defect chalcopyrite MgGa2Se4 was studied in r2SCAN+rVV10, where its cell volume V equals 351.3 Å³ and its number of atoms in the cell equals 14.
Within MACE-MPA-0 (machine-learned potential), TiVMn (Imma) is found to have a cell volume (Z = 4) of 166.9 Å³ and a volume per atom of 13.91 Å³.
Within GGA-PBEsol, Ti2NbN3 (P-3m1) is found to have a unit-cell volume of 58.26 Å³ and a number of formula units Z of 1.
Within r²SCAN, δ-YH2 (Fm-3m) is found to have a volume of the conventional unit cell of 140.6 Å³, a number of atoms in the cell of 12 and a volume per atom of 11.72 Å³.
Within r²SCAN, Pd9PtCu2 (P4/mmm) is found to have a unit cell volume (Z = 1) of 173.3 Å³.
Bi2Sb2SeTe5 (Cm) was studied in DFT-LDA, where its cell volume equals 625.2 Å³ and its number of atoms in the cell equals 20.
Within r2SCAN+U+rVV10, Rb7Mn2I11 (Pc) is found to have a unit-cell volume (80 atoms) of 3698 Å³ and a volume per atom of 46.22 Å³.
Ba2CaCuNi2F14 (C2/c) was studied in r2SCAN+U, where its unit cell volume equals 1055 Å³ and its number of formula units Z equals 4.
Within r²SCAN, Y7Ir2Te2 (Imm2) is found to have a unit cell volume of 594.9 Å³ and a number of atoms in the cell of 22.
Within WC, wurtzite AlP (P63mc) is found to have a unit cell volume (Z = 2) of 81.99 Å³ and a volume per atom of 20.50 Å³.
HoPS4 (I41/acd) was studied in r2SCAN+rVV10, where its unit-cell volume (96 atoms) equals 2128 Å³ and its volume per atom equals 22.17 Å³.
Within r²SCAN, SrReO4 (P21/c) is found to have a unit cell volume of 345.8 Å³, a number of formula units Z of 4 and a volume per atom of 14.41 Å³.